| crystal | symmetry | method | result |
|---|---|---|---|
| In4Ga2O9 (indium gallium oxide) | C2/c | HSE06 | cell volume (Z = 4) 723.6 Å³ |
| ZnSn3SSe3 | R3m | LDA | cell volume (hexagonal axes) 551.7 Å³; number of atoms in the cell 24; volume per atom 22.99 Å³ |
| LaScTaNbO8 | C2 | MACE-MPA-0 (machine-learned potential) | cell volume (24 atoms) 306.5 Å³; volume per atom 12.77 Å³ |
| RhNi3 | Pm-3m | PBEsol | cell volume (Z = 1) 45.22 Å³; volume per atom 11.30 Å³ |
| orthorhombic YLaO3 | Pnma | PBEsol | cell volume 299.0 Å³; number of atoms in the cell 20 |
| Cu3IrAl8 | Pm-3m | PET-OMat-S (machine-learned potential) | cell volume 197.1 Å³; number of atoms in the cell 12 |
| ordered Cs1.5Na1.5Sb | P3m1 | SG4 | cell volume 335.3 Å³; number of atoms in the cell 8 |
| γ-Si3N4 | Fd-3m | PBEsol | cell volume (Z = 8) 464.7 Å³ |